orthorhombic Cd3La2Sn3 (Pmmm, #47) by DFT-r2SCAN => energy above the convex hull 63 meV atom⁻¹, cohesive energy Ec 3.12 eV atom⁻¹, density of states at the Fermi level 0.48 per eV per atom, band-structure Sommerfeld coefficient γ_band 9.12 mJ/(mol K²), crystallographic density Dx 7.54 g cm⁻³, ΔHf (incl. SOC) -0.514 eV atom⁻¹
rhombohedral CaCe3Rb3S8 (R-3m, #166) by r²SCAN+rVV10 => energy above the convex hull 48 meV atom⁻¹, cohesive energy Ec 4.84 eV atom⁻¹, density of states at the Fermi level 0.93 per eV per atom, band-structure Sommerfeld coefficient γ_band 33.0 mJ/(mol K²), crystallographic density Dx 3.61 g cm⁻³
monoclinic Pd8Sb2Sn (C2/m, #12) by DFT-r2SCAN => energy above the convex hull 30 meV atom⁻¹, cohesive energy Ec 4.18 eV atom⁻¹, density of states at the Fermi level 0.37 per eV per atom, band-structure Sommerfeld coefficient γ_band 9.7 mJ/(mol K²), crystallographic density Dx 10.91 g cm⁻³, ΔHf (incl. SOC) -0.432 eV atom⁻¹
Ti3Fe20B6 (Fm-3m) by DFT-r2SCAN => energy above the convex hull 112 meV atom⁻¹, cohesive energy Ec 5.22 eV atom⁻¹, density of states at the Fermi level 0.66 per eV per atom, band-structure Sommerfeld coefficient γ_band 44.7 mJ/(mol K²), crystallographic density Dx 7.13 g cm⁻³
orthorhombic LiPaS4Ti (Imma, #74) by DFT-r2SCAN => energy above the convex hull 41 meV atom⁻¹, cohesive energy Ec 5.21 eV atom⁻¹, density of states at the Fermi level 0.38 per eV per atom, band-structure Sommerfeld coefficient γ_band 6.23 mJ/(mol K²), crystallographic density Dx 4.51 g cm⁻³, ΔHf (incl. SOC) -1.726 eV atom⁻¹
monoclinic Au5Pd4Y (C2/m, #12) by DFT-r2SCAN => energy above the convex hull 44 meV atom⁻¹, cohesive energy Ec 4.15 eV atom⁻¹, density of states at the Fermi level 0.31 per eV per atom, band-structure Sommerfeld coefficient γ_band 7.3 mJ/(mol K²), crystallographic density Dx 14.36 g cm⁻³, ΔHf (incl. SOC) -0.390 eV atom⁻¹
La6P5F (C2/m) by r²SCAN+rVV10 => energy above the convex hull 6 meV atom⁻¹, cohesive energy Ec 5.69 eV atom⁻¹, density of states at the Fermi level 0.30 per eV per atom, band-structure Sommerfeld coefficient γ_band 8.5 mJ/(mol K²), crystallographic density Dx 5.31 g cm⁻³
tetragonal CCoRh2Sc (P4/mmm, #123) by DFT-r2SCAN => energy above the convex hull 122 meV atom⁻¹, cohesive energy Ec 5.85 eV atom⁻¹, density of states at the Fermi level 0.28 per eV per atom, band-structure Sommerfeld coefficient γ_band 3.25 mJ/(mol K²), crystallographic density Dx 8.44 g cm⁻³
tetragonal Al8Rh (I4/mmm, #139) by DFT-r2SCAN => energy above the convex hull 89 meV atom⁻¹, cohesive energy Ec 4.02 eV atom⁻¹, density of states at the Fermi level 0.50 per eV per atom, band-structure Sommerfeld coefficient γ_band 10.71 mJ/(mol K²), crystallographic density Dx 3.85 g cm⁻³
tetragonal InIr2Zn (P4/mmm, #123) by DFT-r2SCAN => energy above the convex hull 51 meV atom⁻¹, cohesive energy Ec 4.72 eV atom⁻¹, density of states at the Fermi level 0.24 per eV per atom, band-structure Sommerfeld coefficient γ_band 2.32 mJ/(mol K²), crystallographic density Dx 15.52 g cm⁻³, ΔHf (incl. SOC) -0.160 eV atom⁻¹
monoclinic Ge2Pt (P2_1/c, #14) by DFT-r2SCAN => energy above the convex hull 18 meV atom⁻¹, cohesive energy Ec 4.80 eV atom⁻¹, density of states at the Fermi level 0.40 per eV per atom, band-structure Sommerfeld coefficient γ_band 2.82 mJ/(mol K²), crystallographic density Dx 10.26 g cm⁻³, ΔHf (incl. SOC) -0.311 eV atom⁻¹
orthorhombic GaNi9Y2 (Cmmm, #65) by DFT-r2SCAN => energy above the convex hull 4 meV atom⁻¹, cohesive energy Ec 4.79 eV atom⁻¹, density of states at the Fermi level 0.72 per eV per atom, band-structure Sommerfeld coefficient γ_band 20.3 mJ/(mol K²), crystallographic density Dx 7.95 g cm⁻³
orthorhombic Ba5In9 (Cmcm, #63) by DFT-r2SCAN => energy above the convex hull 0.0 meV atom⁻¹, cohesive energy Ec 2.92 eV atom⁻¹, density of states at the Fermi level 0.27 per eV per atom, band-structure Sommerfeld coefficient γ_band 8.8 mJ/(mol K²), crystallographic density Dx 6.03 g cm⁻³
Nb2Co3Ir (P63/mmc) by DFT-r2SCAN => energy above the convex hull 55 meV atom⁻¹, cohesive energy Ec 5.90 eV atom⁻¹, density of states at the Fermi level 1.20 per eV per atom, band-structure Sommerfeld coefficient γ_band 16.98 mJ/(mol K²), crystallographic density Dx 11.26 g cm⁻³, ΔHf (incl. SOC) -0.211 eV atom⁻¹
tetragonal Au3Ca2Ga4Rh (P-4m2, #115) by DFT-r2SCAN => energy above the convex hull 32 meV atom⁻¹, cohesive energy Ec 3.78 eV atom⁻¹, density of states at the Fermi level 0.33 per eV per atom, band-structure Sommerfeld coefficient γ_band 7.9 mJ/(mol K²), crystallographic density Dx 9.03 g cm⁻³, ΔHf (incl. SOC) -0.672 eV atom⁻¹
Ba2AgGa2 (C2/m) by DFT-r2SCAN => energy above the convex hull 61 meV atom⁻¹, cohesive energy Ec 2.92 eV atom⁻¹, density of states at the Fermi level 0.55 per eV per atom, band-structure Sommerfeld coefficient γ_band 6.55 mJ/(mol K²), crystallographic density Dx 5.46 g cm⁻³
orthorhombic GaNiV2 (Immm, #71) by DFT-r2SCAN => energy above the convex hull 1 meV atom⁻¹, cohesive energy Ec 4.51 eV atom⁻¹, density of states at the Fermi level 0.67 per eV per atom, band-structure Sommerfeld coefficient γ_band 6.32 mJ/(mol K²), crystallographic density Dx 7.46 g cm⁻³
tetragonal GeInPt2Sr (P4/nmm, #129) by DFT-r2SCAN => energy above the convex hull 0.0 meV atom⁻¹, cohesive energy Ec 4.75 eV atom⁻¹, density of states at the Fermi level 0.50 per eV per atom, band-structure Sommerfeld coefficient γ_band 5.90 mJ/(mol K²), crystallographic density Dx 10.41 g cm⁻³, ΔHf (incl. SOC) -0.832 eV atom⁻¹
monoclinic CuFeP6 (C2/m, #12) by DFT-r2SCAN => energy above the convex hull 103 meV atom⁻¹, cohesive energy Ec 3.79 eV atom⁻¹, density of states at the Fermi level 0.32 per eV per atom, band-structure Sommerfeld coefficient γ_band 6.08 mJ/(mol K²), crystallographic density Dx 4.20 g cm⁻³
tetragonal IrPd3Sc2Si4 (P-4m2, #115) by DFT-r2SCAN => energy above the convex hull 75 meV atom⁻¹, cohesive energy Ec 5.45 eV atom⁻¹, density of states at the Fermi level 0.38 per eV per atom, band-structure Sommerfeld coefficient γ_band 9.0 mJ/(mol K²), crystallographic density Dx 7.44 g cm⁻³, ΔHf (incl. SOC) -0.830 eV atom⁻¹
tetragonal Al2Pd9Zn (P4/mmm, #123) by DFT-r2SCAN => energy above the convex hull 55 meV atom⁻¹, cohesive energy Ec 4.30 eV atom⁻¹, density of states at the Fermi level 0.82 per eV per atom, band-structure Sommerfeld coefficient γ_band 23.3 mJ/(mol K²), crystallographic density Dx 10.27 g cm⁻³
monoclinic Ag3Br2F6Tc (C2/m, #12) by DFT-r2SCAN => energy above the convex hull 0.0 meV atom⁻¹, cohesive energy Ec 3.45 eV atom⁻¹, density of states at the Fermi level 0.48 per eV per atom, band-structure Sommerfeld coefficient γ_band 13.4 mJ/(mol K²), crystallographic density Dx 5.37 g cm⁻³
orthorhombic Al6GaRu5 (Immm, #71) by DFT-r2SCAN => energy above the convex hull 8 meV atom⁻¹, cohesive energy Ec 5.36 eV atom⁻¹, density of states at the Fermi level 0.15 per eV per atom, band-structure Sommerfeld coefficient γ_band 4.2 mJ/(mol K²), crystallographic density Dx 7.56 g cm⁻³
Ti5Ru (P63/mmc) by DFT-r2SCAN => energy above the convex hull 119 meV atom⁻¹, cohesive energy Ec 5.12 eV atom⁻¹, density of states at the Fermi level 1.02 per eV per atom, band-structure Sommerfeld coefficient γ_band 14.46 mJ/(mol K²), crystallographic density Dx 5.62 g cm⁻³